Simulation summary

Compound	Symmetry	System	Functional	Remark	Result
Ba2Cd(BO3)2	C2/m	at 600 kelvin	r²SCAN	-	frequency at which the normalised accumulated lattice thermal conductivity for 100 nm crystallites reaches 50% 55 1/cm; frequency at which the normalised accumulated lattice thermal conductivity for 100 nm crystallites reaches 90% 262 1/cm
HfZrCo4B4	P4/mmm	-	r²SCAN	-	B 2p orbital occupancy per atom 2.7; normalized first moment of the occupied B 2p projected density of states about EF -3.90 eV
Na3RuO5	P3121	-	HSE	-	theoretical smallest direct band-gap energy Eg,dir 2.08 eV
ReRu3	P63/mmc	(20-21) face	r²SCAN	-	WF 4.92 eV
MnCoRhAl	F-43m	-	r²SCAN	-	average partial charge on manganese by Bader partitioning 0.70 e; average partial charge on cobalt by Bader partitioning -0.62 e; average partial charge on rhodium by Bader partitioning -1.92 e; average partial charge on aluminum by Bader partitioning 1.84 e
BaRu2Ga9	P6/mmm	-	r²SCAN	-	volume-normalized absorption cross section of a small nanosphere in water (400–700 nm) 11 μm²/μm³; volume-normalized absorption cross section of a small nanosphere in water (700–1350 nm) 3.8 μm²/μm³
Co2FeSi	P4/mmm	-	GGA-PBEsol	-	resistivity ρ at 300 K 13.0 μΩ cm
cubic Yb4As3	-	-	r²SCAN+rVV10	-	principal component of the electric field gradient at the arsenic site 5.84 ×10²¹ V/m²; (Vxx − Vyy)/Vzz at the As site 0.00; absolute value of the nuclear quadrupole coupling constant of arsenic 43.9 MHz; highest nuclear quadrupole resonance frequency of arsenic 22.0 MHz
Ba4TbO(BO3)3	Cm	-	r²SCAN	-	volume 16.2 Å³/atom
LaMgCu10	Pmmm	-	r²SCAN	-	La 5d orbital occupancy per atom 2.5; normalized first moment of the occupied La 5d projected density of states about EF -2.98 eV; La 4f orbital occupancy per atom 0.2; normalized first moment of the occupied La 4f projected density of states about EF -2.43 eV; Cu 3d orbital occupancy per atom 9.8; normalized first moment of the occupied Cu 3d projected density of states about EF -3.22 eV
Y2MoO3(SeO3)3	P-1	C on O's site, site 2i at 0.08 0.6 0.38, in the growth that favours it most	r²SCAN with HSE06 band edges	further charges may be stable	energy of formation for net charge +4 with the electron chemical potential at the VBM -1.70 eV; energy of formation for net charge +3 with the electron chemical potential at the VBM 0.17 eV; energy of formation for net charge +2 with the electron chemical potential at the VBM 1.83 eV; energy of formation for net charge +1 with the electron chemical potential at the VBM 4.28 eV; energy of formation for net charge 0 with the electron chemical potential at the VBM 7.89 eV; energy of formation for net charge -1 with the electron chemical potential at the VBM 10.28 eV
Sr2IrH5	I4mm	-	HSE	-	theoretical Eg^dir 1.252 eV; hole conductivity effective mass (directional harmonic mean) 0.882 m0